Simulation summary

With DFT-r2SCAN, we obtain for tetragonal Mg4SiGeO8 [I-4, #82] a cell volume V of 326.7 Å³ and a number of atoms in the cell of 28.
With r2SCAN+rVV10, we obtain for hexagonal SrCaP2 [P-62m, #189] a unit cell volume (12 atoms) of 311.6 Å³ and a volume per atom of 25.97 Å³.